{"compound": "AlTi2N MAX phase", "method": "optB86b-vdW", "unit-cell volume (Z = 2) [Å³]": 104.6, "volume per atom [Å³]": 13.07}
{"compound": "Ta6WC7", "space_group": "C2/m", "method": "PBEsol", "unit cell volume [Å³]": 303.4, "number of formula units Z": 2, "volume per atom [Å³]": 10.83}
{"compound": "RhCu3", "space_group": "Immm", "method": "PBEsol", "volume of the unit cell (8 atoms) [Å³]": 95.96}
{"compound": "Zr2TeS", "space_group": "Pmc2_1", "method": "optB86b-vdW", "unit cell volume [Å³]": 176.8, "number of formula units Z": 2}
{"compound": "Al6P2As3Sb", "space_group": "Cm", "method": "r2SCAN", "unit-cell volume [Å³]": 553.0, "number of formula units Z": 2}
{"compound": "CuSr2Ge2", "space_group": "C2/m", "method": "r2SCAN", "volume of the unit cell (Z = 4) [Å³]": 507.0, "volume per atom [Å³]": 25.35}
{"compound": "CrW2Se4Te2", "space_group": "P3m1", "method": "rev-vdW-DF2", "cell volume V [Å³]": 200.5, "number of atoms in the cell": 9}
{"compound": "Zn2MgO3", "space_group": "P6_3mc", "method": "rSCAN", "cell volume (Z = 2) [Å³]": 141.2}
{"compound": "CPN3", "space_group": "C2", "method": "r2SCAN+rVV10", "unit cell volume [Å³]": 212.0, "number of atoms in the cell": 20}
{"compound": "AuRbF6", "space_group": "R-3m", "method": "optPBE-vdW", "unit cell volume (hexagonal axes) [Å³]": 403.9, "number of atoms in the cell": 24}
{"compound": "NiIrPd2Si8", "space_group": "P2/m", "method": "PET-OMat-S (machine-learned potential)", "remark": "doubtful: it relaxed to a cell whose proportions differ from the given one's by over 8%", "conventional cell volume (12 atoms) [Å³]": 184.1, "volume per atom [Å³]": 15.34}
{"compound": "BiSb5Te9", "space_group": "Cm", "method": "PBE+D3(BJ)", "unit-cell volume [Å³]": 955.7, "number of formula units Z": 2, "volume per atom [Å³]": 31.86}
{"compound": "Ti5NbSn2", "space_group": "I4/mmm", "method": "r2SCAN", "cell volume (Z = 2) [Å³]": 290.9}
{"compound": "Co6FeMo6", "space_group": "R-3m", "method": "PBE", "conventional cell volume (hexagonal axes) [Å³]": 496.9, "number of atoms in the cell": 39}
{"compound": "IrKF6", "space_group": "R-3m", "method": "Hartree-Fock", "conventional cell volume (hexagonal axes) [Å³]": 408.4, "number of atoms in the cell": 24, "volume per atom [Å³]": 17.02}
{"compound": "PbCs3Sb3", "space_group": "Cm", "method": "r2SCAN", "cell volume V [Å³]": 648.1, "number of formula units Z": 2, "volume per atom [Å³]": 46.29}
{"compound": "Pb2TiMoO6", "space_group": "P4/mmm", "method": "PBE", "unit cell volume (10 atoms) [Å³]": 126.7, "volume per atom [Å³]": 12.67}
{"compound": "MgP2", "space_group": "P4_12_12", "method": "r2SCAN", "cell volume V (24 atoms) [Å³]": 551.5, "volume per atom [Å³]": 22.98}
{"compound": "MgCuAl", "space_group": "Imma", "method": "optB86b-vdW", "unit cell volume [Å³]": 188.9, "number of atoms in the cell": 12}
{"compound": "MnPtAs", "space_group": "F-43m", "method": "PBEsol", "conventional cell volume (12 atoms) [Å³]": 207.9}
{"compound": "W2LuNaO8", "space_group": "I-4", "method": "r2SCAN", "volume of the unit cell [Å³]": 294.2, "number of atoms in the cell": 24}
{"compound": "wurtzite HgSe", "method": "PBE", "unit cell volume [Å³]": 123.5, "number of atoms in the cell": 4}
{"compound": "Hg2Zn2(SO4)3", "space_group": "C2/c", "method": "r2SCAN", "cell volume (76 atoms) [Å³]": 1133}
{"compound": "Ga4PAs2Sb", "space_group": "P3m1", "method": "PET-MAD-S 1.6 (machine-learned potential)", "unit cell volume [Å³]": 188.8, "number of atoms in the cell": 8, "volume per atom [Å³]": 23.60}
{"compound": "AlLaSi2", "space_group": "P-3m1", "method": "r2SCAN", "unit-cell volume [Å³]": 173.8, "number of formula units Z": 2}
{"compound": "Nb2Ga5Ge", "space_group": "P-4m2", "method": "r2SCAN", "cell volume V [Å³]": 126.6, "number of atoms in the cell": 8}
{"compound": "Sn3PtPd2Y3", "space_group": "P-62m", "method": "r2SCAN", "cell volume V [Å³]": 195.5, "number of atoms in the cell": 9}
{"compound": "Sn2PdCa", "space_group": "Cmcm", "method": "r2SCAN", "conventional cell volume (Z = 4) [Å³]": 371.8}
{"compound": "α-AuTi", "method": "r2SCANh", "conventional cell volume (Z = 2) [Å³]": 66.88}
{"compound": "MoWN2", "space_group": "P3m1", "method": "PBEsol", "unit cell volume [Å³]": 46.09, "number of formula units Z": 1}
{"compound": "ScAlGe", "space_group": "Cmcm", "method": "HSE06", "unit-cell volume [Å³]": 215.1, "number of atoms in the cell": 12}
{"compound": "Ru2CsSb2", "space_group": "I4/mmm", "method": "r2SCAN+rVV10", "cell volume V (Z = 2) [Å³]": 275.7}